Within DFT-r2SCAN, TiVN (P4/mmm) is found to have a unit cell volume (Z = 1) of 34.30 Å³.